Calculated properties

Calculations on Bi₂S₂ICl in Pmm2, no. 25 with HSE06+D3 yield a unit cell volume (6 atoms) of 179.6 Å³.